* cerium bismuth oxide Ce15BiO32 (Im-3m, no. 229): r2SCAN meta-GGA bulk modulus 188 GPa
* BGeNi6Si (P-6, no. 174): r2SCAN meta-GGA bulk modulus 221 GPa
* AgCsHgLa2Te5 (P21/c, no. 14): r2SCAN meta-GGA bulk modulus 24 GPa
* 2H-silver: HISS bulk modulus 89 GPa [measured: Ag (Fm-3m): bulk modulus = 100.7 GPa (300 K)]
* Sr4MgGa2 intermetallic (R-3m, no. 166): r2SCAN meta-GGA bulk modulus 24 GPa
* MoFeGe (Pnma): r2SCAN meta-GGA bulk modulus 185 GPa
* LaMgSi (Pnma): r2SCAN meta-GGA bulk modulus 59 GPa
* TaNbPt8 intermetallic (P4/m, no. 83): HSE06 hybrid DFT bulk modulus 275 GPa
* manaksite (KMnNaO10Si4): r2SCAN+U bulk modulus 51 GPa
* Pd13Cu19 intermetallic (Fm-3m, no. 225): r2SCAN meta-GGA bulk modulus 172 GPa
* zinc ruthenium oxide ZnRu2O6 (P42/mnm, no. 136): r2SCAN meta-GGA bulk modulus 211 GPa
* MgTi2O5 (C2/c): r2SCAN+U bulk modulus 177 GPa [measured: MgTi2O5 (karrooite (pseudobrookite type), Cmcm): bulk modulus = 165 GPa (ordered cations, K' fixed at 4, high-pressure X-ray diffraction)]
* NbAgCu4 intermetallic (F-43m, no. 216): HSE06 hybrid DFT bulk modulus 149 GPa
* Mn3Rh3Pt2 intermetallic (Cmmm, no. 65): r2SCAN meta-GGA bulk modulus 194 GPa
* BaSr3Cu2 intermetallic (C2/m, no. 12): r2SCAN+rVV10 bulk modulus 15 GPa
* bismuth nickel indium oxide Bi2NiInO6 (Pc, no. 7): r2SCAN+U bulk modulus 135 GPa
* GeLiNO (Pmmn, no. 59): GGA-PBEsol bulk modulus 142 GPa
* As3NTh (P21/m, no. 11): r2SCAN+rVV10 bulk modulus 65 GPa
* CaH2 (calcium hydride) (Fm-3m, no. 225): r2SCAN meta-GGA bulk modulus 46 GPa
* Fe2TiO5 (ferric titanate) (Cmcm, no. 63): r2SCAN+U bulk modulus 189 GPa
* NbV6Sn6 intermetallic (P6/mmm, no. 191): r2SCAN meta-GGA bulk modulus 112 GPa
* Sc2GaSn (P21/m): r2SCAN meta-GGA bulk modulus 80 GPa
* La2Au3Al4Sn intermetallic (P-4m2, no. 115): r2SCAN meta-GGA bulk modulus 96 GPa
* molybdenum iridium silicide MoIr3Si5 (P3m1, no. 156): r2SCAN meta-GGA bulk modulus 212 GPa